DFT results

| Formula | Symmetry | Method | Result |
|---|---|---|---|
| Zn4AgPd5 | P4/mmm, tetragonal | MACE-MPA-0 (machine-learned potential) | unit-cell volume 148.9 Å³; number of formula units Z 1 |
| Ta3HfCN3 | Pm-3m, cubic | r2SCAN meta-GGA | unit cell volume (Z = 1) 87.68 Å³ |
| Rb2AuGaH6 | Fm-3m | DFT (PBEsol) | unit cell volume (Z = 4) 509.3 Å³ |
| Mn2CuScS4 | P4/mmm, tetragonal | DFT (PBE) | volume of the unit cell 129.0 Å³; number of formula units Z 1 |